With r2SCAN+SOC, we obtain for Pt$_{2}$AgAuGa$_{4}$ (Pm) a density of states within about 0.2 eV of the Fermi level of 0.251 states/eV per atom.
With GGA-PBEsol, we obtain for TiCoAl2 (R-3m) a density of states within about 0.2 eV of the Fermi level of 1.095 states/eV per atom, a mean Fermi velocity of 2.433 10⁵ m/s, a spin polarisation near the Fermi level of -22.14 % and a largest spin moment on one atom of 0.689 μB.
Calculations on CaCoRuGe$_{2}$ (I-4m2) with HSE yield a density of states within about 0.2 eV of the Fermi level of 0.371 states/eV per atom, a shear modulus (Hill average) of 65.86 GPa, a Young's modulus (Hill average) of 164.2 GPa, an elastic constant C11 of 224.7 GPa, an elastic constant C12 of 52.80 GPa and an elastic constant C13 of 66.38 GPa.
Calculations on MgNi3S4 (P-43m) with r2SCAN+rVV10 yield a density of states within about 0.2 eV of the Fermi level of 0.775 states/eV per atom.
With TM, we obtain for Ba$_{2}$TaSnO$_{6}$ (P4/mmm) (uniaxial [110] strain of -1.5%) a density of states within about 0.2 eV of the Fermi level of 0.130 states/eV per atom, an energy relative to the unstrained cell of 2.345 meV/atom and a uniaxial stress, positive in tension of -3.222 GPa.
With AM05, we obtain for ScPt$_{2}$Cd (I-4m2) a density of states within about 0.2 eV of the Fermi level of 0.348 states/eV per atom and a mean Fermi velocity of 5.605 10⁵ m/s.
With HSE12s, we obtain for HfZn$_{5}$ (Cmmm) a density of states within about 0.2 eV of the Fermi level of 0.298 states/eV per atom.
With GGA-PBEsol, we obtain for a (11-20) film of CaNiSi2 (about 8 Å thick (on the ordered crystal's own axes), with Ba for the outermost Ca) a density of states within about 0.2 eV of the Fermi level of 0.484 states/eV per atom.